Computed values

| crystal | space group | functional | remark | formation enthalpy [eV per atom] | experiment |
|---|---|---|---|---|---|
| CuClF | No. 59 | r²SCAN+rVV10 | - | -1.27 | - |
| TiMoN2 | No. 164 | r²SCAN | - | -1.15 | - |
| SmBiV2O8 | No. 119 | r²SCAN | - | -2.70 | - |
| Ge3SiO8 | No. 65 | r²SCAN | - | -2.07 | - |
| AcGaO3 | Imma | HSE | - | -2.78 | - |
| CuRuO2 | No. 166 | r²SCAN | - | -0.75 | - |
| PdAgSnSb | P3m1 | r²SCAN | - | -0.21 | - |
| ThNi2P2 | No. 62 | r²SCAN | - | -1.12 | - |
| Ta2Se3 | No. 11 | r²SCAN | - | -0.85 | - |
| LuIr2B | No. 180 | GGA-PBE | - | -0.67 | - |
| Nb3AsP2 | No. 5 | DFT-LDA | - | -1.00 | - |
| AuCrO2 | P63/mmc | r²SCAN+U+rVV10 | - | -1.57 | - |
| Heusler Pd2HfIn | - | r²SCAN | - | -0.73 | - |
| PbSn2SeS2 | No. 139 | r²SCAN+rVV10 | - | -0.49 | - |
| WSiC2 | No. 115 | SevenNet-0 (machine-learned potential) | - | 0.22 | - |
| Th2Cu2Se | No. 166 | r²SCAN | - | -0.80 | - |
| SnZn2O3 | I4/mmm | SevenNet-0 (machine-learned potential) | - | -1.01 | - |
| NaH2Se(SeH) | No. 4 | r²SCAN | - | -0.33 | - |
| PbF2 | No. 11 | HSE | - | -2.36 | PbF2 (orthorhombic, Pnma): formation enthalpy = -664 kJ/mol |
| Na2TcO4 | No. 227 | r²SCAN | - | -1.79 | - |
| Mg3Co2Ge3 | No. 63 | r²SCAN | - | -0.18 | - |
| TiSn2O4 | No. 135 | r²SCAN+rVV10 | - | -2.26 | - |
| Sc3Ga3WO12 | R3 | optB86b-vdW | - | -2.76 | - |
| YScGaN3 | No. 156 | DFT-LDA | doubtful: it includes the strain energy of another functional's geometry | -1.72 | - |